According to PBEsol, Ba2CuTeO6 in I4/mmm has a density of states within about 0.2 eV of the Fermi level of 0.158 states/eV per atom and a largest spin moment on one atom of 0.539 μB.